Simulation summary

[r²SCAN] ZnGeF6 (zinc fluorogermanate) (Fm-3m): density of states effective mass for electrons = 0.45 mₑ, conduction band effective density of states N_c at 300 K = 7.5e+18 cm^-3, m_h* = 2.0 mₑ, m_h* (DOS) = 11 mₑ, VB effective density of states at 300 K = 9.3e+20 cm^-3, E(VB) − E(VB−1) = 0.00 eV
[r²SCAN] Eu2DyNbO6 (I4/m): density of states effective mass for electrons = 1.8 mₑ, conduction band effective density of states N_c at 300 K = 5.9e+19 cm^-3, E(next same-spin CB) − E(lowest CB) = 0.00 eV, E_CBM(opposite spin) − E_CBM = 0.08 eV, m_h* (DOS) = 28 mₑ, VB effective density of states at 300 K = 3.8e+21 cm^-3
[r2SCAN+U+rVV10] TlMgTiBr6 (Cc): density of states effective mass for electrons = 3.5 mₑ, conduction band effective density of states N_c at 300 K = 1.7e+20 cm^-3, E(next same-spin CB) − E(lowest CB) = 0.00 eV, E_CBM(opposite spin) − E_CBM = 0.64 eV, m_h* = 9.1 mₑ, m_h* (DOS) = 5.9 mₑ
[r²SCAN] HgRuF6 (P-1): density of states effective mass for electrons = 1.8 mₑ, conduction band effective density of states N_c at 300 K = 6e+19 cm^-3, E(next same-spin CB) − E(lowest CB) = 0.30 eV, E_CBM(opposite spin) − E_CBM = 0.97 eV, m_h* = 6.2 mₑ, m_h* (DOS) = 5.3 mₑ
[r²SCAN] Sr2B2O5 (distrontium diborate) (P-1): density of states effective mass for electrons = 0.56 mₑ, conduction band effective density of states N_c at 300 K = 1.1e+19 cm^-3, CB1–CB2 separation = 1.16 eV, m_h* = 7.2 mₑ, m_h* (DOS) = 6.5 mₑ, VB effective density of states at 300 K = 4.2e+20 cm^-3
[r²SCAN] Ac2(CN2)NI (Cmmm): density of states effective mass for electrons = 0.92 mₑ, conduction band effective density of states N_c at 300 K = 2.2e+19 cm^-3, CB1–CB2 separation = 0.99 eV, m_h* = 1.7 mₑ, m_h* (DOS) = 2.2 mₑ, VB effective density of states at 300 K = 8.1e+19 cm^-3
[r²SCAN] Ba2CuPO (P21/m): density of states effective mass for electrons = 2.6 mₑ, conduction band effective density of states N_c at 300 K = 1e+20 cm^-3, CB1–CB2 separation = 0.00 eV, m_h* = 0.54 mₑ, m_h* (DOS) = 1.6 mₑ, VB effective density of states at 300 K = 4.9e+19 cm^-3
[r²SCAN] Na2OsO5 (Cc): density of states effective mass for electrons = 6.4 mₑ, conduction band effective density of states N_c at 300 K = 4e+20 cm^-3, CB1–CB2 separation = 0.00 eV, m_h* = 11 mₑ, m_h* (DOS) = 14 mₑ, VB effective density of states at 300 K = 1.3e+21 cm^-3
[r2SCAN+U+rVV10] K2VCl6 (Immm): density of states effective mass for electrons = 1.8 mₑ, conduction band effective density of states N_c at 300 K = 5.8e+19 cm^-3, E(next same-spin CB) − E(lowest CB) = 0.02 eV, E_CBM(opposite spin) − E_CBM = 0.82 eV, m_h* = 3.2 mₑ, m_h* (DOS) = 2.1 mₑ
[r²SCAN] Mg3ZnO4 (P-43m): density of states effective mass for electrons = 0.33 mₑ, conduction band effective density of states N_c at 300 K = 4.8e+18 cm^-3, CB1–CB2 separation = 3.15 eV, m_h* = 3.2 mₑ, m_h* (DOS) = 14 mₑ, VB effective density of states at 300 K = 1.4e+21 cm^-3
[r2SCAN+U] Ba3La7Cr7Ti3O30 (P1): density of states effective mass for electrons = 5.2 mₑ, conduction band effective density of states N_c at 300 K = 3e+20 cm^-3, E(next same-spin CB) − E(lowest CB) = 0.01 eV, E_CBM(opposite spin) − E_CBM = 0.03 eV, m_h* = 10 mₑ, m_h* (DOS) = 9.2 mₑ
[r2SCAN+U] cotunnite-type manganous fluoride (Pnma): density of states effective mass for electrons = 0.48 mₑ, conduction band effective density of states N_c at 300 K = 8.3e+18 cm^-3, E(next same-spin CB) − E(lowest CB) = 1.51 eV, m_h* = 13 mₑ, m_h* (DOS) = 17 mₑ, VB effective density of states at 300 K = 1.7e+21 cm^-3
[r2SCAN+rVV10] Rb3Ho2ErTe6 (C2/m): density of states effective mass for electrons = 1.3 mₑ, conduction band effective density of states N_c at 300 K = 3.8e+19 cm^-3, CB1–CB2 separation = 0.24 eV, m_h* = 0.52 mₑ, m_h* (DOS) = 1.1 mₑ, VB effective density of states at 300 K = 2.7e+19 cm^-3
[r2SCAN+rVV10] Bi3ScS6 (R-3): density of states effective mass for electrons = 0.85 mₑ, conduction band effective density of states N_c at 300 K = 2e+19 cm^-3, CB1–CB2 separation = 0.25 eV, m_h* = 1.4 mₑ, m_h* (DOS) = 5.1 mₑ, VB effective density of states at 300 K = 2.9e+20 cm^-3
[r2SCAN+rVV10] Cs2NpO2S2 (C2/m): density of states effective mass for electrons = 9.6 mₑ, conduction band effective density of states N_c at 300 K = 7.4e+20 cm^-3, E(next same-spin CB) − E(lowest CB) = 0.00 eV, m_h* = 43 mₑ, m_h* (DOS) = 18 mₑ, VB effective density of states at 300 K = 2e+21 cm^-3
[r2SCAN+rVV10] C12H12AgCuN3O7 (P-1): density of states effective mass for electrons = 13 mₑ, conduction band effective density of states N_c at 300 K = 1.2e+21 cm^-3, E(next same-spin CB) − E(lowest CB) = 0.00 eV, E_CBM(opposite spin) − E_CBM = 1.07 eV, m_h* = 16 mₑ, m_h* (DOS) = 5.5 mₑ
[r2SCAN+U] RaSr3Co4O12 (P1): density of states effective mass for electrons = 10 mₑ, conduction band effective density of states N_c at 300 K = 8e+20 cm^-3, E(next same-spin CB) − E(lowest CB) = 0.01 eV, m_h* = 5.5 mₑ, m_h* (DOS) = 4.1 mₑ, VB effective density of states at 300 K = 2.1e+20 cm^-3
[r2SCAN+rVV10] KNaHgTe2 (I-4m2): density of states effective mass for electrons = 0.12 mₑ, conduction band effective density of states N_c at 300 K = 1.1e+18 cm^-3, CB1–CB2 separation = 2.34 eV, m_h* = 0.30 mₑ, m_h* (DOS) = 1.1 mₑ, VB effective density of states at 300 K = 2.8e+19 cm^-3
[r2SCAN+rVV10] C6H14N2O10 (P-1): density of states effective mass for electrons = 5.9 mₑ, conduction band effective density of states N_c at 300 K = 3.6e+20 cm^-3, CB1–CB2 separation = 0.01 eV, m_h* = 3.5 mₑ, m_h* (DOS) = 5.8 mₑ, VB effective density of states at 300 K = 3.5e+20 cm^-3
[r²SCAN] Ba5Nb2O9(O2) (C2/c): density of states effective mass for electrons = 3.1 mₑ, conduction band effective density of states N_c at 300 K = 1.3e+20 cm^-3, CB1–CB2 separation = 0.00 eV, m_h* = 4.2 mₑ, m_h* (DOS) = 5.1 mₑ, VB effective density of states at 300 K = 2.9e+20 cm^-3
[r2SCAN+rVV10] SbF3 (Ama2): density of states effective mass for electrons = 1.7 mₑ, conduction band effective density of states N_c at 300 K = 5.6e+19 cm^-3, CB1–CB2 separation = 1.38 eV, m_h* = 2.7 mₑ, m_h* (DOS) = 3.8 mₑ, VB effective density of states at 300 K = 1.9e+20 cm^-3
[r2SCAN+U] LiVSi2O6 pyroxene: density of states effective mass for electrons = 21 mₑ, conduction band effective density of states N_c at 300 K = 2.4e+21 cm^-3, E(next same-spin CB) − E(lowest CB) = 1.21 eV, m_h* = 18 mₑ, m_h* (DOS) = 20 mₑ, VB effective density of states at 300 K = 2.2e+21 cm^-3
[r2SCAN+rVV10] PmInSnBr6 (P-31c): density of states effective mass for electrons = 4.8 mₑ, conduction band effective density of states N_c at 300 K = 2.7e+20 cm^-3, CB1–CB2 separation = 0.00 eV, m_h* = 0.79 mₑ, m_h* (DOS) = 0.76 mₑ, VB effective density of states at 300 K = 1.7e+19 cm^-3
[r2SCAN+U] CsCoO2 (Cmce): density of states effective mass for electrons = 23 mₑ, conduction band effective density of states N_c at 300 K = 2.8e+21 cm^-3, E(next same-spin CB) − E(lowest CB) = 0.10 eV, m_h* = 6.5 mₑ, m_h* (DOS) = 8.7 mₑ, VB effective density of states at 300 K = 6.4e+20 cm^-3